When free holes in Li2CaHfF8 in I-4, tetragonal is calculated with HSE06 + spin-orbit coupling (remark: The holes are so heavy that they may hop rather than move in bands, which the calculation assumes), the Seebeck coefficient at 900 K (doping 1e+18 per cm³) is 902 μV/K, the Seebeck coefficient at 900 K (doping 1e+19 per cm³) is 704 μV/K, the Seebeck coefficient at 900 K (doping 1e+20 per cm³) is 505 μV/K and the Seebeck coefficient at 900 K (doping 1e+21 per cm³) is 306 μV/K.
We ran r²SCAN + spin-orbit coupling on electrons in WMo3Te2Se6 in P3m1 (remark: The undoped crystal's own electrons and holes change the coefficient by 10 μV/K or more up to 10¹⁸ per cm³ at 600 K and up to 10¹⁹ at 900 K, and the second set's often at heavier doping and lower temperature too. Those values hang on the gap, and on giving electrons and holes the same relaxation time. r2SCAN usually makes a gap too narrow. HSE06 gives these bands a gap of 0.83 eV) and found that its Seebeck coefficient at 900 K (doping 1e+18 per cm³) is -153 μV/K, its Seebeck coefficient at 900 K (doping 1e+19 per cm³) is -302 μV/K, its Seebeck coefficient at 900 K (doping 1e+20 per cm³) is -304 μV/K and its Seebeck coefficient at 900 K (doping 1e+21 per cm³) is -139 μV/K.
When free holes in NaBrO2·3H2O in P-1, triclinic is calculated with HSE06 + spin-orbit coupling (remark: The holes are so heavy that they may hop rather than move in bands, which the calculation assumes), the Seebeck coefficient at 900 K (doping 1e+18 per cm³) is 770 μV/K, the Seebeck coefficient at 900 K (doping 1e+19 per cm³) is 572 μV/K, the Seebeck coefficient at 900 K (doping 1e+20 per cm³) is 373 μV/K and the Seebeck coefficient at 900 K (doping 1e+21 per cm³) is 174 μV/K.
We ran HSE06 + spin-orbit coupling on electron transport in orthorhombic OsB2 and found that its Seebeck coefficient at 900 K (doping 1e+18 per cm³) is -1 μV/K, its Seebeck coefficient at 900 K (doping 1e+19 per cm³) is -1 μV/K, its Seebeck coefficient at 900 K (doping 1e+20 per cm³) is -1 μV/K and its Seebeck coefficient at 900 K (doping 1e+21 per cm³) is -3 μV/K.
When free holes in Er2O2(CN2) in P-3m1, trigonal is calculated with DFT-HSE06, the Seebeck coefficient at 900 K (doping 1e+18 per cm³) is 821 μV/K, the Seebeck coefficient at 900 K (doping 1e+19 per cm³) is 623 μV/K, the Seebeck coefficient at 900 K (doping 1e+20 per cm³) is 424 μV/K and the Seebeck coefficient at 900 K (doping 1e+21 per cm³) is 228 μV/K.
We ran r²SCAN + spin-orbit coupling on electron transport in BaMo2O4(PO4)2 in P21/c, monoclinic (remark: The electrons are so heavy that they may hop rather than move in bands, which the calculation assumes) and found that its Seebeck coefficient at 900 K (doping 1e+18 per cm³) is -843 μV/K, its Seebeck coefficient at 900 K (doping 1e+19 per cm³) is -644 μV/K, its Seebeck coefficient at 900 K (doping 1e+20 per cm³) is -446 μV/K and its Seebeck coefficient at 900 K (doping 1e+21 per cm³) is -246 μV/K.
When electrons in ZrNiH3 in Cmcm is calculated with r²SCAN + spin-orbit coupling (remark: The undoped crystal's own electrons and holes change the coefficient by 10 μV/K or more up to 10²¹ per cm³ at 300 K, up to 10²¹ at 600 K and up to 10²¹ at 900 K, and the second set's often at heavier doping and lower temperature too. Those values, of which some even have their sign reversed, hang on the overlap, and on giving electrons and holes the same relaxation time. r2SCAN can close a real gap), the Seebeck coefficient at 900 K (doping 1e+18 per cm³) is 4 μV/K, the Seebeck coefficient at 900 K (doping 1e+19 per cm³) is 4 μV/K, the Seebeck coefficient at 900 K (doping 1e+20 per cm³) is 4 μV/K and the Seebeck coefficient at 900 K (doping 1e+21 per cm³) is 4 μV/K.
When free holes in paraelectric hexagonal YGaO3 is calculated with HSE06 + spin-orbit coupling, the Seebeck coefficient at 900 K (doping 1e+18 per cm³) is 819 μV/K, the Seebeck coefficient at 900 K (doping 1e+19 per cm³) is 621 μV/K, the Seebeck coefficient at 900 K (doping 1e+20 per cm³) is 425 μV/K and the Seebeck coefficient at 900 K (doping 1e+21 per cm³) is 245 μV/K.
When electron transport in Ca4Ni3C5 in C2/m, monoclinic is calculated with HSE06 + spin-orbit coupling, the Seebeck coefficient at 900 K (doping 1e+18 per cm³) is -16 μV/K, the Seebeck coefficient at 900 K (doping 1e+19 per cm³) is -16 μV/K, the Seebeck coefficient at 900 K (doping 1e+20 per cm³) is -18 μV/K and the Seebeck coefficient at 900 K (doping 1e+21 per cm³) is -34 μV/K.
When electron transport in alpha-KHF2 in I4/mcm, tetragonal is calculated with HSE06 + spin-orbit coupling, the Seebeck coefficient at 900 K (doping 1e+18 per cm³) is -563 μV/K, the Seebeck coefficient at 900 K (doping 1e+19 per cm³) is -366 μV/K and the Seebeck coefficient at 900 K (doping 1e+20 per cm³) is -180 μV/K.
We ran r²SCAN + spin-orbit coupling on electron transport in Ag2SnTe3 in Cmc21, orthorhombic (remark: The undoped crystal's own electrons and holes change the coefficient by 10 μV/K or more up to 10¹⁹ per cm³ at 600 K and up to 10²⁰ at 900 K, and the second set's often at heavier doping and lower temperature too. Those values hang on the gap, and on giving electrons and holes the same relaxation time. r2SCAN usually makes a gap too narrow. HSE06 gives these bands a gap of 0.38 eV) and found that its Seebeck coefficient at 900 K (doping 1e+18 per cm³) is -50 μV/K, its Seebeck coefficient at 900 K (doping 1e+19 per cm³) is -91 μV/K, its Seebeck coefficient at 900 K (doping 1e+20 per cm³) is -193 μV/K and its Seebeck coefficient at 900 K (doping 1e+21 per cm³) is -92 μV/K.
We ran r²SCAN + spin-orbit coupling on free holes in β-V2O5 and found that its Seebeck coefficient at 900 K (doping 1e+18 per cm³) is 858 μV/K, its Seebeck coefficient at 900 K (doping 1e+19 per cm³) is 660 μV/K, its Seebeck coefficient at 900 K (doping 1e+20 per cm³) is 462 μV/K and its Seebeck coefficient at 900 K (doping 1e+21 per cm³) is 267 μV/K.
We ran r²SCAN + spin-orbit coupling on free holes in AgIn2AsTe2 in I-4m2, tetragonal (remark: The undoped crystal's own electrons and holes change the coefficient by 10 μV/K or more up to 10¹⁹ per cm³ at 300 K, up to 10¹⁹ at 600 K and up to 10²⁰ at 900 K, and the second set's often at heavier doping and lower temperature too. Those values, of which some even have their sign reversed, hang on the gap, and on giving electrons and holes the same relaxation time. r2SCAN usually makes a gap too narrow. HSE06 gives these bands a gap of 0.34 eV) and found that its Seebeck coefficient at 900 K (doping 1e+18 per cm³) is -60 μV/K, its Seebeck coefficient at 900 K (doping 1e+19 per cm³) is 31 μV/K, its Seebeck coefficient at 900 K (doping 1e+20 per cm³) is 237 μV/K and its Seebeck coefficient at 900 K (doping 1e+21 per cm³) is 124 μV/K.
We ran r²SCAN + spin-orbit coupling on electron transport in In2(C2O4)(SeO3)2·4H2O in P-1, triclinic (remark: The electrons are so heavy that they may hop rather than move in bands, which the calculation assumes) and found that its Seebeck coefficient at 900 K (doping 1e+18 per cm³) is -749 μV/K, its Seebeck coefficient at 900 K (doping 1e+19 per cm³) is -550 μV/K, its Seebeck coefficient at 900 K (doping 1e+20 per cm³) is -351 μV/K and its Seebeck coefficient at 900 K (doping 1e+21 per cm³) is -143 μV/K.
When electron transport in Ni2In-type SrH2 is calculated with r²SCAN + spin-orbit coupling, the Seebeck coefficient at 900 K (doping 1e+18 per cm³) is -653 μV/K, the Seebeck coefficient at 900 K (doping 1e+19 per cm³) is -456 μV/K, the Seebeck coefficient at 900 K (doping 1e+20 per cm³) is -262 μV/K and the Seebeck coefficient at 900 K (doping 1e+21 per cm³) is -99 μV/K.
We ran HSE06 + spin-orbit coupling on electron transport in Sc2HfS5 in Cmcm, orthorhombic and found that its Seebeck coefficient at 900 K (doping 1e+18 per cm³) is -729 μV/K, its Seebeck coefficient at 900 K (doping 1e+19 per cm³) is -531 μV/K, its Seebeck coefficient at 900 K (doping 1e+20 per cm³) is -338 μV/K and its Seebeck coefficient at 900 K (doping 1e+21 per cm³) is -171 μV/K.
When electron transport in Li2ZrF6 in P-31m, trigonal is calculated with HSE06 + spin-orbit coupling (remark: The electrons are so heavy that they may hop rather than move in bands, which the calculation assumes), the Seebeck coefficient at 900 K (doping 1e+18 per cm³) is -913 μV/K, the Seebeck coefficient at 900 K (doping 1e+19 per cm³) is -715 μV/K, the Seebeck coefficient at 900 K (doping 1e+20 per cm³) is -517 μV/K and the Seebeck coefficient at 900 K (doping 1e+21 per cm³) is -318 μV/K.
We ran HSE06 + spin-orbit coupling on electron transport in cubic AgNbO3 and found that its Seebeck coefficient at 900 K (doping 1e+18 per cm³) is -723 μV/K, its Seebeck coefficient at 900 K (doping 1e+19 per cm³) is -525 μV/K, its Seebeck coefficient at 900 K (doping 1e+20 per cm³) is -328 μV/K and its Seebeck coefficient at 900 K (doping 1e+21 per cm³) is -140 μV/K.
We ran r²SCAN + spin-orbit coupling on electrons in RbLiBr2 in Cmcm and found that its Seebeck coefficient at 900 K (doping 1e+18 per cm³) is -514 μV/K, its Seebeck coefficient at 900 K (doping 1e+19 per cm³) is -318 μV/K and its Seebeck coefficient at 900 K (doping 1e+20 per cm³) is -140 μV/K.
We ran r²SCAN + spin-orbit coupling on holes in SnNb2O6 in C2/c and found that its Seebeck coefficient at 900 K (doping 1e+18 per cm³) is 681 μV/K, its Seebeck coefficient at 900 K (doping 1e+19 per cm³) is 483 μV/K, its Seebeck coefficient at 900 K (doping 1e+20 per cm³) is 287 μV/K and its Seebeck coefficient at 900 K (doping 1e+21 per cm³) is 106 μV/K.
We ran r²SCAN + spin-orbit coupling on holes in Sr3V2O8 in R-3m and found that its Seebeck coefficient at 900 K (doping 1e+18 per cm³) is 855 μV/K, its Seebeck coefficient at 900 K (doping 1e+19 per cm³) is 657 μV/K, its Seebeck coefficient at 900 K (doping 1e+20 per cm³) is 458 μV/K and its Seebeck coefficient at 900 K (doping 1e+21 per cm³) is 259 μV/K.
When holes in ZrAsO4 in Cm is calculated with r²SCAN + spin-orbit coupling, the Seebeck coefficient at 900 K (doping 1e+18 per cm³) is 814 μV/K, the Seebeck coefficient at 900 K (doping 1e+19 per cm³) is 616 μV/K, the Seebeck coefficient at 900 K (doping 1e+20 per cm³) is 418 μV/K and the Seebeck coefficient at 900 K (doping 1e+21 per cm³) is 219 μV/K.
When free holes in β-Zr2N2S is calculated with r²SCAN + spin-orbit coupling (remark: The undoped crystal's own electrons and holes change the coefficient by 10 μV/K or more up to 10¹⁸ per cm³ at 900 K, and the second set's often at heavier doping and lower temperature too. Those values hang on the gap, and on giving electrons and holes the same relaxation time. r2SCAN usually makes a gap too narrow. HSE06 gives these bands a gap of 1.43 eV), the Seebeck coefficient at 900 K (doping 1e+18 per cm³) is 469 μV/K, the Seebeck coefficient at 900 K (doping 1e+19 per cm³) is 343 μV/K, the Seebeck coefficient at 900 K (doping 1e+20 per cm³) is 159 μV/K and the Seebeck coefficient at 900 K (doping 1e+21 per cm³) is 54 μV/K.
We ran r²SCAN + spin-orbit coupling on free holes in BaErCuS3 in Cmcm, orthorhombic and found that its Seebeck coefficient at 900 K (doping 1e+18 per cm³) is 714 μV/K, its Seebeck coefficient at 900 K (doping 1e+19 per cm³) is 519 μV/K, its Seebeck coefficient at 900 K (doping 1e+20 per cm³) is 325 μV/K and its Seebeck coefficient at 900 K (doping 1e+21 per cm³) is 153 μV/K.
When free holes in PbZrO3 in Pbam, orthorhombic is calculated with HSE06 + spin-orbit coupling, the Seebeck coefficient at 900 K (doping 1e+18 per cm³) is 691 μV/K, the Seebeck coefficient at 900 K (doping 1e+19 per cm³) is 493 μV/K, the Seebeck coefficient at 900 K (doping 1e+20 per cm³) is 297 μV/K and the Seebeck coefficient at 900 K (doping 1e+21 per cm³) is 117 μV/K.
When electron transport in Y2AgP2O in C2/m, monoclinic is calculated with r²SCAN + spin-orbit coupling (remark: The undoped crystal's own electrons and holes change the coefficient by 10 μV/K or more up to 10¹⁹ per cm³ at 300 K, up to 10²⁰ at 600 K and up to 10²⁰ at 900 K, and the second set's often at heavier doping and lower temperature too. Those values hang on the gap, and on giving electrons and holes the same relaxation time. r2SCAN usually makes a gap too narrow. HSE06 gives these bands a gap of 0.35 eV), the Seebeck coefficient at 900 K (doping 1e+18 per cm³) is -1 μV/K, the Seebeck coefficient at 900 K (doping 1e+19 per cm³) is -18 μV/K, the Seebeck coefficient at 900 K (doping 1e+20 per cm³) is -112 μV/K and the Seebeck coefficient at 900 K (doping 1e+21 per cm³) is -45 μV/K.
We ran HSE06 + spin-orbit coupling on electron transport in Na(H3PO4)(HSO4) in P21, monoclinic and found that its Seebeck coefficient at 900 K (doping 1e+18 per cm³) is -553 μV/K, its Seebeck coefficient at 900 K (doping 1e+19 per cm³) is -356 μV/K and its Seebeck coefficient at 900 K (doping 1e+20 per cm³) is -171 μV/K.
When free holes in Y3Mg2Sb3O14 in R-3m, rhombohedral is calculated with r²SCAN + spin-orbit coupling, the Seebeck coefficient at 900 K (doping 1e+18 per cm³) is 827 μV/K, the Seebeck coefficient at 900 K (doping 1e+19 per cm³) is 629 μV/K, the Seebeck coefficient at 900 K (doping 1e+20 per cm³) is 430 μV/K and the Seebeck coefficient at 900 K (doping 1e+21 per cm³) is 231 μV/K.
When electron transport in glaserite-type K3LuV2O8 is calculated with r²SCAN + spin-orbit coupling, the Seebeck coefficient at 900 K (doping 1e+18 per cm³) is -775 μV/K, the Seebeck coefficient at 900 K (doping 1e+19 per cm³) is -576 μV/K, the Seebeck coefficient at 900 K (doping 1e+20 per cm³) is -379 μV/K and the Seebeck coefficient at 900 K (doping 1e+21 per cm³) is -189 μV/K.
We ran r²SCAN + spin-orbit coupling on free holes in Li2MgBr4 in Cmmm, orthorhombic and found that its Seebeck coefficient at 900 K (doping 1e+18 per cm³) is 799 μV/K, its Seebeck coefficient at 900 K (doping 1e+19 per cm³) is 601 μV/K, its Seebeck coefficient at 900 K (doping 1e+20 per cm³) is 403 μV/K and its Seebeck coefficient at 900 K (doping 1e+21 per cm³) is 212 μV/K.
We ran HSE06 + spin-orbit coupling on holes in Ba2AuN in R-3m and found that its Seebeck coefficient at 900 K (doping 1e+18 per cm³) is 244 μV/K, its Seebeck coefficient at 900 K (doping 1e+19 per cm³) is 550 μV/K, its Seebeck coefficient at 900 K (doping 1e+20 per cm³) is 364 μV/K and its Seebeck coefficient at 900 K (doping 1e+21 per cm³) is 172 μV/K.
We ran HSE06 + spin-orbit coupling on electron transport in Sr3Sn2O7 in I4/mmm, tetragonal and found that its Seebeck coefficient at 900 K (doping 1e+18 per cm³) is -501 μV/K, its Seebeck coefficient at 900 K (doping 1e+19 per cm³) is -306 μV/K and its Seebeck coefficient at 900 K (doping 1e+20 per cm³) is -131 μV/K.